Simulation summary

PET-MAD-S 1.6 (machine-learned potential) run on BiGaN2 (space group P3m1, trigonal) finished: volume of the unit cell (4 atoms) = 64.16 Å³, volume per atom = 16.04 Å³
HSE run on LiAgO (space group F-43m) finished: volume of the unit cell = 152.7 Å³, number of atoms in the cell = 12, volume per atom = 12.72 Å³
PBE+U run on FeCoP2O8 (space group P2_1/m, monoclinic) finished: volume of the unit cell (Z = 2) = 284.2 Å³
GGA-PBEsol run on HfTaCP (space group Pnnm, orthorhombic) finished: volume of the unit cell (16 atoms) = 221.9 Å³